{"formula": "Sc₂Ni₁₂As₇", "sg": "P-6, No. 174", "xc": "r2SCAN meta-GGA", "electrons per atom (filled shells, As 4p)": 3.9, "band centre from the Fermi level (filled shells, As 4p) [eV]": -5.18}